Simulation summary

r2SCAN+U predicts that TiV3O8 (#9) (remark: without LO-TO splitting) has an ω_max(Γ) of 951 cm^-1.